Computed values

intermetallic Zr3Al (Pm-3m); r2SCAN with the coupling to phonons; r2SCAN Sommerfeld coefficient: 9.07 mJ/(mol K²)
Zr3TaC2N2 (R-3m); r2SCAN with the coupling to phonons; r2SCAN Sommerfeld coefficient: 9.35 mJ/(mol K²)
niobium nitride Nb2N (P-3m1); r2SCAN with the coupling to phonons; r2SCAN Sommerfeld coefficient: 4.35 mJ/(mol K²)
sodium fluoride Na4F (R-3m); r2SCAN with the coupling to phonons; r2SCAN Sommerfeld coefficient: 3.65 mJ/(mol K²)